First-principles data

r²SCAN+rVV10 predicts that the ML MoS2/Cr (110) interface has a Wad (unrelaxed) of 2.051 J/m², a sheet-to-surface distance of 2.088 Å, a work function Φ of the contact of 5.116 eV and a VL shift on addition of the two-dimensional layer of -0.184 eV.
r²SCAN+rVV10 predicts that a Ni (111)/Ni2Si (210) stack (remark: this method failed its lab check) has a work of separation W_sep of 4.36 J/m², a work of adhesion (capped at twice the metal surface energy) of 4.36 J/m² and a wetting angle θ of 40 °.
DFT (r2SCAN) gives Li3In3RhO8 (R-3m) a DOS effective mass md* of the conduction band of 1.6 m0, an effective DOS Nc (T = 300 K) of 5.3e+19 cm^-3, an energy offset of the next same-spin conduction band of 2.64 eV, an energy of the opposite-spin conduction band minimum above the CBM of 2.18 eV, a hole effective mass mh* of 8.4 m0 and a mh* (DOS) of 9.2 m0.
r²SCAN+rVV10 predicts that Au2SnO4 (P1) has a density ρ of 9.81 g/cm³, a formation energy with respect to competing phases of 92 meV atom⁻¹, a cohesive energy Ec of 4.04 eV atom⁻¹ and a total DOS at the Fermi energy of 0.17 per eV per atom.
vdW-DF3-opt2 gives zinc-blende MgS a calculated direct band gap of 3.36 eV.
DFT (r2SCAN) predicts that LiBa4CuO4(CO3)2 (I-42m) has a maximum longitudinal piezoelectric stress coefficient of 0.37 C m⁻², a max. longitudinal piezo coefficient d of 6.1 pC/N, a maximum shear piezoelectric coefficient d of 14.2 pC/N, a hydrostatic charge coefficient dh (absolute value) of 0.0 pC/N, a maximum longitudinal g coefficient of 37.8 mV m/N and a highest thickness coupling coefficient k_t² of 0.7 %.
r²SCAN+rVV10 gives Al2Si2O7 (C2/c) a magnetic moment of 0.00 μB/atom.
r²SCAN+rVV10 predicts that the (10-14) surface of CuPt-type PdAg has a surface formation energy of 1.73 J/m².
DFT (r2SCAN) predicts that paired Ca-on-Si and Si-on-Ca antisites in two-layer pseudowollastonite (CaSiO3) (charge: 0) (remark: ends as another defect, in which an exchanged atom lies far from the site that it was given) has an E_f (close antisite pair) of 4.66 eV.
r²SCAN+U gives CuZn(SO4)2 (P21/c) a Cu 3d PDOS per atom integrated over occupied states of 9.2, a centroid of the occupied Cu 3d PDOS (E_VBM = 0) of -3.38 eV, a Zn 3d PDOS per atom integrated over occupied states of 10, a centroid of the occupied Zn 3d PDOS (E_VBM = 0) of -3.97 eV, a S 3p PDOS per atom integrated over occupied states of 1.2 and a centroid of the occupied S 3p PDOS (E_VBM = 0) of -6.48 eV.
DFT (r2SCAN) predicts that NbFeB (P-62m) has an rms electron velocity at the Fermi level of 2.22 10⁵ m/s, a plasma frequency ωp along a of 1.79 eV, an unscreened plasma frequency along b of 1.79 eV and a Drude plasma frequency for E ∥ c of 2.89 eV.
DFT (r2SCAN) predicts that V4Mo3Cr (P4/mmm) has a Cr atomic magnetic moment μ(Cr) of 1.67 μB.
SevenNet-0 (machine-learned potential) predicts that Ga2AlN2As (Imm2) has a lowest zone-center optical phonon frequency (negative if imaginary) of 96.11 cm⁻¹.
DFT (r2SCAN) predicts that CaMgNi3B (P6/mmm) has an elastic constant C11 of 182 GPa, an elastic constant C12 of 76.5 GPa, an elastic constant C13 of 42.9 GPa, an elastic constant C33 of 241 GPa and an elastic constant C44 of 40.7 GPa.
r²SCAN+rVV10 shifted to the HSE06 gap predicts that Bi2GaS4Cl (C2/m) has a refractive index in the long-wavelength limit of 3.01, an ε_inf of 9.04, a refractive index n (λ = 589 nm) of 3.34, a long-wavelength birefringence of 0.234, a birefringence (λ = 589 nm) of 0.306 and a direct absorption onset at α = 1 μm⁻¹ of 2.47 eV.
r²SCAN+U predicts that Ba2LaFeO5 (P21/c) has a mean Ba Bader volume of 24.4 Å^3, a mean La Bader volume of 18.9 Å^3, a mean Fe Bader volume of 9.9 Å^3 and a mean O Bader volume of 16.1 Å^3.
hybrid DFT (HSE06) predicts that the (010) surface of YCrS3 (Pnma) (a half layer of Cr termination above S, from the bulk band edges) has an E_vac − E_VBM of 5.68 eV.
DFT (r2SCAN) gives Ba3ScTa2O9 (P-3m1) (remark: metallic, and in good metals electrons carry most of the heat) a K/G of 1.71, a longitudinal wave velocity of 6.28 km s⁻¹, a sound velocity vT (shear mode) of 3.60 km s⁻¹, a Debye velocity of 3.99 km s⁻¹, a characteristic Debye temperature Θ of 495 K and an amorphous limit of the lattice thermal conductivity of 1.3 W/m·K.
hybrid DFT (HSE06) predicts that L12 CrPt3 (Pm-3m) has a N(E) within ~0.2 eV of EF of 0.833 states/eV per atom, a spin polarisation of the electronic states near the Fermi level of 55.76 % and a maximum site-projected spin moment of 3.401 μB. In the lab, it shows an ordered moment of 2.22 μB (for Cr, 300 K, ordered alloy).
r²SCAN+D3(BJ) predicts that CaLa2SnO6 (R3) has an average high-frequency dielectric constant of 4.139, a long-wavelength index of refraction (isotropic average) of 2.034 and a ne − no of -0.077.
DFT (PBEsol) predicts that CaAuZn2Ge (I4mm) has a lowest zone-center optical phonon frequency (negative if imaginary) of 64.76 cm⁻¹, a ρab (phonon-limited, 300 K) of 17.40 μΩ·cm, a c-axis ρe-ph at 300 K of 9.104 μΩ·cm, an electron-phonon coupling constant λ of 0.386 and an electronic MFP λe (T = 300 K) of 10.39 nm.
DFT (r2SCAN) predicts that CaIrGa6 (P4/mmm) has a dNN(Ga–Ga) of 2.43 Å, a minimum Ir–Ga interatomic distance of 2.54 Å and a minimum Ca–Ga interatomic distance of 3.22 Å.
r²SCAN with HSE06's shift gives a-Te77Ge15Sb8 (remark: a learned potential made the glass) a n(1550 nm) of 4.714.
DFT (r2SCAN) gives Pu (Fddd) (+3.6% (010) biaxial strain, out-of-plane dimension fixed) (remark: doubtful; without LO-TO splitting) a highest optical phonon frequency at Γ of 159 cm⁻¹.
TM predicts that Mg2LaZn2 (I4/mmm) (-2% biaxial strain in the (110) plane) has a mean atomic volume of 21.7 Å3/atom.
DFT (r2SCAN) predicts that Li2Pr2Ge3 (Cmcm) has a Pr-5d N(EF) per eV per Pr atom of 0.30, a Ge-4s N(EF) per eV per Ge atom of 0.007 and a Ge-4p N(EF) per eV per Ge atom of 0.14.
r²SCAN+D4 predicts that AlGeTe3 (P-31m) has a layer exfoliation energy of 14.1 meV Å⁻².
r²SCAN+U gives BiFe2ScO6 (R3) an elastic constant C11 of 293 GPa, an elastic constant C12 of 148 GPa, an elastic constant C13 of 97.6 GPa, an elastic constant C33 of 208 GPa, an elastic constant C44 of 67.2 GPa and an elastic constant C14 of 8.0 GPa.
r²SCAN+rVV10 with HSE06 band edges gives rhombohedral Al2O3 (0001) covered by cubic PbF2 (111) a VBO (PbF2 − Al2O3) of -0.300 eV and a CBO (PbF2 − Al2O3) of -3.07 eV.
hybrid DFT (HSE06) gives K2ScAlO4 (I-4) a calculated band gap of 5.45 eV.
r²SCAN+rVV10 predicts that the (100) surface of Mn2CoAl2B2 (Cmmm) (thickness t = 4.3 Å) has a N(E) within ~0.2 eV of EF of 0.381 states/eV per atom, a spin polarisation of the electronic states near the Fermi level of 14.74 % and a maximum site-projected spin moment of 3.264 μB.
DFT (PBEsol) gives K4NiO4 (C2/m) an E_f of -1.15 eV atom⁻¹.